Calculations on magnesium scandium selenide spinel with MACE-MPA-0 (machine-learned potential) yield a mean atomic volume of 26 Å³/atom.
With r2SCAN+rVV10, we obtain for amorphous Si₀.₆₄Mg₀.₃₆Ox (remark: a learned potential made the glass) an average Z*(Mg) of 2.03 e, an average Z*(O) of -1.66 e and an average Z*(Si) of 3.11 e.
Calculations on Ta2Cr [Cmcm] with r2SCAN meta-GGA yield a theoretical band gap with SOC of 0.00 eV.
Calculations on NaFeHfS3 [P-1] with r2SCAN meta-GGA yield a cohesive energy including spin-orbit coupling of 4.78 eV/atom.
With r2SCAN+rVV10, we obtain for H₂TeCl₆ [C2/c] a hole effective mass at 9° from the c* axis of 2.1 m0, a mh* (9° from a) of 2.6 m0 and an effective mass of holes in the b direction of 4.0 m0.
Calculations on amorphous Si₀.₃₇₅C₀.₅₁₃N₀.₁₁₃:H (20 at.% H, 2.098 g/cm3) with r2SCAN+rVV10 (remark: a learned potential made the glass) yield a minimum thermal conductivity κ_min at 300 K from the Cahill model of 1.5 W/(m K), a high-temperature minimum thermal conductivity (Cahill model) of 2.0 W/(m K), a longitudinal acoustic velocity of 8.34 km/s and a vT of 5.04 km/s.
With r2SCAN meta-GGA, we obtain for ZnCr₅Se₈ [F4̄3m] an epitaxial strain on GaN(0001) at the optimal symmetry-conserving lattice match of 14.7 %, a minimum coincidence cell area A_min on GaN(0001) for misfit up to 2% of 141 Å², an epitaxial strain on GaN(0001) (best simple symmetry-preserving lattice match) of 14.7 % and a misfit strain for the best simple lattice match to GaN(0001) of 14.7 %.
With r2SCAN+rVV10, we obtain for Pt₅Se₄ (001) (P2₁/c) on BaTiO₃ (112̄0) (R3m) a shortest nearest-neighbour distance across the interface of 2.19 Å and an interface dipole of 0.83 eV.
Calculations on Cr₂Ni₅Rh₅ [C2/m] with r2SCAN meta-GGA yield a principal EFG component Vzz at the Cr site of -1.60 ×10²¹ V/m², a quadrupole asymmetry parameter for chromium of 0.17, a magnitude of the Cr quadrupole coupling constant of 5.79 MHz and a highest nuclear quadrupole resonance frequency of chromium of 2.91 MHz.
With r2SCAN meta-GGA, we obtain for CuPdTeO₆ [C2/c] a net magnetic moment μ of 0.0 μB per atom.
Calculations on ordered Mg₀.₅Cd₀.₅Se [Cm] with r2SCAN+rVV10 yield an E_above_hull of 12 meV atom⁻¹, a crystal binding energy relative to isolated atoms of 3.22 eV/atom and a ρ of 4.50 g/cm^3.
With r2SCAN meta-GGA, we obtain for Cr₂CoIr₅ [Amm2] a modulus of rigidity of 152 GPa, an elastic modulus of 379 GPa, a Poisson's ratio (μ) of 0.24, a ρ of 17.4 g/cm^3, a bulk modulus of 247 GPa and an AU of 0.22.
With r2SCAN meta-GGA, we obtain for a (112̄0) slab of SbB₂O₄F [P3₂] (terminated by F over half a layer of O, B, BO, Sb, OF, SbB (out of SbB₂), O, O, O (out of OF) and 2 O, from the bulk band edges) a surface electron affinity of 2.8 eV.
With r2SCAN meta-GGA, we obtain for LaAu6In [Pmm2] a formation energy from the elements of -0.4 eV/atom.
Calculations on a PtO₂/GeBi₂Te₄ heterobilayer with r2SCAN+rVV10 yield an interlayer binding energy per unit area of 16.69 meV/Å² and a vdW gap width of 3.037 Å.
With r2SCAN meta-GGA, we obtain for Ti₄GaSiN₂ [P6̄m2] a mean Ti Bader volume of 9.4 Å^3, a mean Ga Bader volume of 20.7 Å^3, a mean Si Bader volume of 19.8 Å^3 and a mean N Bader volume of 11.2 Å^3.
Calculations on potassium tetraperoxoniobate [I4̄2m] with HSE06 hybrid DFT yield a theoretical electronic band gap of 4.6 eV.
With r2SCAN meta-GGA, we obtain for Y3Sc4Rh4 [Immm] a L* of 74, a CIE a* of 1, a CIELAB b* (+ yellow, − blue) of 3 and a CIE 1976 a,b chroma of 4.
With r2SCAN+rVV10, we obtain for P2/c ScNbO4(110) on Fm-3m HfO2(110) a work of separation per unit area of 3.07 J m⁻², a shortest nearest-neighbour distance across the interface of 2.01 Å and an interface dipole of 0.887 eV.
Calculations on Pt (100) (Fm3̄m) on NbP (103) (I4₁md), lattice match 2 with r2SCAN+rVV10 yield a work of separation per unit area of 4.17 J m⁻², a shortest nearest-neighbour distance across the interface of 2.24 Å and a junction contact potential of 0.825 eV.
With PBE0, we obtain for a pair made of F substituting for O and Mg substituting for Ga in monoclinic gallium oxide a (+/0) level relative to the valence band maximum of 0.87 eV.
Calculations on ScUCo3Ge [P63mc] with GGA-PBEsol yield a formation energy from the elements of -0.4 eV/atom.
Calculations on the (121) surface of Ca3AsN [Pnma] (ending in 4 Ca over Ca) with r2SCAN meta-GGA yield a surface formation energy of 0.9 J m⁻².
With r2SCAN+rVV10 with HSE06 band edges, we obtain for Se on Hg's site in HgCd3Se4 [Pmn21] (in the growth that favours it most) a formation energy in the +2 charge state with the Fermi level at the valence band maximum of 0.90 eV, a formation energy in the +1 charge state with the Fermi level at the valence band maximum of 1.01 eV, a formation energy in the 0 charge state with the Fermi level at the valence band maximum of 1.32 eV, a formation energy in the -1 charge state with the Fermi level at the valence band maximum of 2.75 eV and a formation energy in the -2 charge state with the Fermi level at the valence band maximum of 3.95 eV.
Calculations on LaCr₈Ti₇F₄₈ [R3̄] with r2SCAN+U yield a modulus of rigidity of 32 GPa and an elastic modulus of 71 GPa.
Calculations on a (101) slab of CeCuSb₂ [P4/nmm] (terminated by Sb over CuSb) with r2SCAN meta-GGA yield a change in distance of the outermost Sb atoms from the slab midplane on relaxation of -0.03 Å.
With DFT-LDA, we obtain for a neutral vacancy on the Se sublattice (site 1 of 5) in MgZn₆Se₅Te₂ [R3m] (42-atom cell, from the pure elements) (remark: doubtful: it includes the strain energy of another functional's geometry) a formation energy E_f of 3.7 eV.
Calculations on ScMg14Zn [P4/mmm] with r2SCAN meta-GGA yield an elastic constant C11 of 47.4 GPa, an elastic constant C12 of 39.7 GPa, an elastic constant C13 of 37.9 GPa, an elastic constant C33 of 50.5 GPa, an elastic constant C44 of 38.1 GPa and an elastic constant C66 of 44.8 GPa.
Calculations on Hf₄NiSi [P4/mcc] with PET-OMat-S (machine-learned potential) (remark: without LO-TO splitting) yield a top zone-centre optical mode of 326 cm-1.
With GGA-PBEsol, we obtain for SnSe3 [P4/nmm] (remark: doubtful: it relaxed to a cell whose proportions differ from the given one's by over 8%) a mean density of states in a window of roughly ±0.2 eV centred on EF of 0.350 states/eV per atom, a modulus of rigidity (Hill average) of 14.25 GPa, a VRH Young's modulus of 38.92 GPa, an elastic tensor component C11 of 104.4 GPa, an elastic tensor component C12 of 64.66 GPa and an elastic tensor component C13 of 35.22 GPa.
With r2SCAN meta-GGA, we obtain for Bi6NpO12 [R-3] a minimum Np–O interatomic distance of 2.07 Å and a minimum Bi–O interatomic distance of 2.15 Å.
With r2SCAN meta-GGA, we obtain for ZrRh₅Ga₄ [P4/mmm] an interband contribution to ε2 at 0.5 eV of 35, an interband contribution to ε2 at 0.75 eV of 26, an interband contribution to ε2 at 1 eV of 24, an interband contribution to ε2 at 1.25 eV of 26, an interband contribution to ε2 at 1.5 eV of 26 and an interband contribution to ε2 at 2 eV of 18.